r2SCAN shifted to the HSE06 gap + spin-orbit coupling gives Bi2ZnS4 (C2/m) a refractive index at 589 nm (at 15° from c) of 3.81, a refractive index at 589 nm (at 10° from a) of 4.13 and a refractive index at 589 nm (along b) of 4.57.